* Mn2SSe (space group P3m1): GGA-PBEsol (remark: not the ground state) unit cell volume 91.91 Å³, number of formula units Z 1
* LuCaS₂ (space group P4/mmm): LAK unit cell volume 84.75 Å³, number of atoms in the cell 4